PET-OMAD-S+D3(BJ) (machine-learned potential) gives a nanosheet of CaCl2 (bilayer, 0° twist, Cl atop Ca) an adhesion energy between the two layers of 0.263 J/m2.
r2SCAN+rVV10 gives graphite (C) (P63/mmc) (+1% biaxial strain in the (0001) plane) an E_strained − E_unstrained of 6.413 meV per atom and a ⟨σ∥⟩ (tension positive) of 12.33 GPa.
PBEsol, harmonic predicts that ZrCu2Zn (Fm-3m) (element: Zn) has a DFT-PBEsol per-axis ⟨u²⟩^(1/2) of Zn at T = 298 K of 0.087 Å.
HSE06 predicts that LiMg6GaO8 (P4/mmm) has a density of 3.96 g/cm^3 and an E_hull (compound itself excluded from the hull) of 50 meV per atom.
LDA (VWN) predicts that ZrTaCu2 (P-6m2) has a density of states N(E) averaged over approximately EF ± 0.2 eV of 0.632 states/eV per atom.
r2SCAN predicts that Li2CdSe2 (R3m) has a Fröhlich phonon emission time of a hot electron of 14.7 fs, a Fröhlich energy-loss rate per hot electron of 1.920 eV/ps, a hot-electron effective mass of 0.200 mₑ, a mean time between polar-phonon emission events for a hot hole of 6.6 fs, a Fröhlich cooling rate of a hot hole of 4.290 eV/ps and a hot-hole effective mass mh* of 1.134 mₑ.
r2SCAN predicts that ScReC2 (P63/mmc) has a calculated E_gap of 0.00 eV.
LDA predicts that a nanosheet of CuGaI4 (C2/m) (2 layers thick) has a cleavage energy of 0.14 J/m2.
PBE predicts that TiWO5 (Cc) (+2.4% biaxial strain in the (100) plane) has a harmonic mean of the directional hole effective masses of 3.228 mₑ, an E_strained − E_unstrained of 8.088 meV per atom and a ⟨σ∥⟩ (tension positive) of 4.644 GPa.
r2SCAN gives TlCrS2 (R3m) (remark: the magnetic order is undecided) a largest local moment of 2.82 μB, a magnetisation μ0M of 0.42 T and a ferromagnetic stabilization energy relative to the lowest competing magnetic order of 1 meV per magnetic atom. In the lab, TlCrS2 (phase not stated) shows a saturation moment per atom of 0.497 μB (powder, 3 K).
PBE predicts that CsBiS2 (R-3m) has a density of 5.39 g/cm^3, an E_hull (compound itself excluded from the hull) of -16 meV per atom and an E_coh per atom of 3.11 eV per atom.
PBEsol gives fluorite-type SrCl2 (Fm-3m) ((110) plane strained biaxially by +1%) (remark: without LO-TO splitting) a highest phonon wavenumber at q = 0 (without LO–TO splitting) of 180 1/cm.
PBEsol gives La2IrI (R-3m) a line resistivity at 8 nm linewidth and 300 K (square cross-section) of 69.2 μΩ·cm.
PBE predicts that DyAu8In (P4/m) has a bulk elastic modulus of 111 GPa.
HSE06 gives KAlO2 (I-42d) a calculated direct band gap of 5.75 eV and a density of 2.81 g/cm^3.
r2SCAN gives Ca2Ir3Al (R-3m) an atomic volume of 17.8 Å³ per atom.